formula; space group; method; remark; total spin moment [μB/formula unit]
CaMgSn2O6; R3; r2SCAN+rVV10; -; 0.00
Ti4O2N3F3; P1; r2SCAN+D4; -; 0.00
Nb2CrMn3Ru6; C2/m; LDA; another spin order may be lower; 12.13
AgNiCl3; R-3c; r2SCAN+rVV10; -; 0.00
BaEuIr2Ge6; Amm2; r2SCAN+SOC; another spin order may be lower; 6.71
Th2V2Fe15; R-3m; r²SCAN; -; 32.08
La2NiGa; Amm2; r²SCAN; -; 0.00
BeGe2P2; P1; r2SCAN+rVV10; -; 0.00
TaMnS4; P2/m; v2-sregTM; -; 3.54
K2C2O4·H2O; C2/c; r²SCAN; -; 0.00
B19 TiAu; -; PBEsol; other calculations of this phase find no net moment; 0.52
Ti7MoN8; R3m; r²SCAN; -; 0.00
CuZn2AlS4; I-42m; HSE06; -; 0.00
Sr2CoPt3Si4; P-4m2; r2SCAN+rVV10; another spin order may be lower; 1.14
Pb15TiO17; I4mm; r²SCAN; -; 0.00
Ti2RuO6; P42/mnm; r²SCAN; -; 0.00
Li2BaW2O8; P21/c; r²SCAN; -; 0.00
Cs2Nb3O5F7; C2/c; r2SCAN+rVV10; -; 0.00
UIrSb; F-43m; LDA; another spin order may be lower; 1.98
InTa2Se4; Imm2; r²SCAN; -; 0.00
CsRb2IrO4; I-4m2; r²SCAN; another spin order may be lower; 2.0
Zr3Pd6In; P4/mmm; r²SCAN; -; 0.00
Ag5SbS4; Cmc21; r2SCAN+rVV10; -; 0.00
K3TbBr6; P21/c; r2SCAN+rVV10; 4f moments left out; 0.00
Heusler TmAu2In; Fm-3m; PBE; other calculations of this phase find no net moment; 1.37
FeSbO2F4; Cc; r2SCAN+U; -; 0.00
BiZnVO5; P21/c; HSE06; -; 0.00
Pb4SnS5; I4/mmm; r2SCAN+rVV10; -; 0.00
IrCo6Ni5; Cmmm; N12; -; 13.41
V2O5; P212121; r2SCAN+U; -; 0.00
Ho3Al5O12; Ia-3d; HSE06; 4f moments left out; 0.00
RhCo3Ni2Cu6; I4/mmm; PBEsol; another spin order may be lower; 6.75